Formula, Space group, Method, Remark, Result
ZrCoBe, P63/mmc, r²SCAN+rVV10, -, net moment 0.00 μB/formula unit
tetragonal Zn2CdMg2S5, "I-4m2, #119", hybrid DFT (HSE06), -, total spin moment 0.00 μB/formula unit
monoclinic Pt2NiP2O10, "P2_1/c, #14", DFT (r2SCAN), -, magnetic moment per formula unit 0.00 μB
monoclinic CoNiAgO4, "P2/m, #10", HSEsol, -, net magnetic moment 0.00 μB per formula unit
tetragonal FeRb2F5, "P4/mmm, #123", DFT (r2SCAN), -, magnetic moment 0.00 μB/formula unit
monoclinic LaCaAsTe, "P2_1/m, #11", DFT-PBE, -, total spin moment 0.00 μB/formula unit
CuMnBr4, P2, r²SCAN+U+rVV10, -, magnetic moment per formula unit 4.00 μB
triclinic Ni2BO6C, "P-1, #2", DFT (r2SCAN), -, total magnetic moment per formula unit 3.0 μB
monoclinic U2ThCs3Te6, "C2/m, #12", r²SCAN+rVV10, -, net magnetic moment 6.77 μB per formula unit
orthorhombic Os8Lu3B6, "Fmmm, #69", DFT (r2SCAN), -, magnetic moment per formula unit 0.00 μB
alpha-Ni2ThP2, -, DFT (r2SCAN), -, total magnetic moment per formula unit 0.00 μB
monoclinic Zn2Sr3As2S2, "C2/c, #15", r²SCAN+rVV10, -, net moment 0.00 μB/formula unit
monoclinic Mn2RuBi3O9, "C2/m, #12", BLYP, another spin order may be lower, total magnetic moment per formula unit 8.85 μB
chalcopyrite manganese germanium diphosphide, -, BEEF-vdW, in its own antiferromagnetic order, magnetic moment 0.00 μB/formula unit
rhombohedral Li3SCl, "R3c, #161", DFT (r2SCAN), -, magnetic moment per formula unit 0.00 μB
tetragonal Fe8Si, "I4/mmm, #139", DFT (r2SCAN), -, net magnetisation per formula unit 20.64 μ_B